According to r²SCAN, CoRu (Pm-3m, #221) (remark: doubtful) has a volume of the unit cell (2 atoms) of 26.44 Å³. According to GGA-PBEsol, Sc8Pd4AgHgIn2 (P2/m, #10) has a cell volume of 306.7 Å³ and a number of formula units Z of 1. At the PET-OMat-S+D3(BJ) (machine-learned potential) level, ZrTiO4 (Cm, #8) (remark: doubtful) shows a volume of the unit cell of 326.9 Å³ and a number of atoms in the cell of 24. At the r²SCAN level, YOF (Fddd, #70) shows a cell volume V of 635.0 Å³ and a number of atoms in the cell of 48.